DFT results

1. LaNi2AsN (Cmcm): DFT (r2SCAN) bare plasma frequency ω_pl 3.07 eV, root-mean-square Fermi velocity 2.70 ×10⁵ m/s, ρ_0 × λ 15.4 ×10⁻¹⁶ Ω m², plasma frequency along the direction where it is lowest 2.57 eV, maximum plasma frequency 3.33 eV, ρλ product along the best axis 13.0 ×10⁻¹⁶ Ω m²